Computed values

When rhombohedral Ti<sub>5</sub>C<sub>2</sub>N<sub>3</sub> (space group No. 166) is calculated with PBEsol, the cell volume (hexagonal axes, Z = 3) is 286.2 Å³.
When rhombohedral lead cadmium tin selenide Pb<sub>2</sub>Cd<sub>2</sub>SnSe<sub>5</sub> (space group No. 166) is calculated with PET-OMAD-S (machine-learned potential), the unit cell volume (hexagonal axes) is 763.4 Å³, the number of atoms in the cell is 30 and the volume per atom is 25.45 Å³.
We ran PET-OMAD-S+D3(BJ) (machine-learned potential) on orthorhombic magnesium cadmium zinc sulfide MgCd<sub>2</sub>Zn<sub>3</sub>S<sub>6</sub> (space group No. 25) and found that its unit cell volume (Z = 1) is 250.5 Å³.
We ran PBEsol on monoclinic Pt<sub>3</sub>Pd<sub>2</sub> intermetallic (space group No. 12) and found that its unit cell volume (Z = 2) is 147.9 Å³.
We ran PBEsol on monoclinic Cs<sub>2</sub>NiPdCoS<sub>4</sub> (space group No. 12) and found that its volume of the unit cell (18 atoms) is 437.5 Å³.
When InGaAl2N4 (space group Amm2) is calculated with PET-MAD-S 1.6 (machine-learned potential), the unit cell volume is 189.8 Å³, the number of formula units Z is 2 and the volume per atom is 11.86 Å³.
We ran r2SCAN on triclinic gallium boride GaB (space group No. 2) and found that its volume of the unit cell (72 atoms) is 987.1 Å³.
We ran r2SCAN on orthorhombic MgZr intermetallic (space group No. 59) and found that its volume of the conventional unit cell (8 atoms) is 184.2 Å³.